DFT results

r2SCAN+rVV10 shifted to the HSE06 gap gives Fr2PtH2 [I4/mmm] an ordinary index no at 589 nm (E ⊥ c) of 3.19 and a refractive index nc at 589 nm of 2.32.

r2SCAN shifted to the HSE06 gap gives BaHfF6 [R-3m] an ordinary index no at 589 nm (E ⊥ c) of 1.52 and a refractive index nc at 589 nm of 1.55.

r2SCAN shifted to the HSE06 gap predicts that FePTe [P2_1/c] has a refractive index at 589 nm at 13° to the c axis of 5.06, a refractive index for 589 nm light polarised at an angle of 36° to the a-axis of 5.11 and an index of refraction for b-polarized light (589 nm) of 5.58.

r2SCAN+rVV10 shifted to the HSE06 gap gives Ba4RhNBr2 [P2/m] an index of refraction for b-polarized light (589 nm) of 2.90, a refractive index at 589 nm at 31° to the c axis of 2.94 and a refractive index for 589 nm light polarised at an angle of 13° to the a-axis of 3.52.